Computed values

When a vertical BiOBr/In2Se3-tet heterostructure of monolayers is calculated with r2SCAN+rVV10, the interface binding energy is 11.1 meV Å⁻² and the vertical distance between the layers is 3.48 Å.
We ran r2SCAN+rVV10 on a vertical ZrSeS/Mo0.5W0.5Se2 heterostructure of monolayers and found that its interface binding energy is 15.6 meV Å⁻², its vertical distance between the layers is 3.40 Å and its interface dipole energy is 0.0921 eV.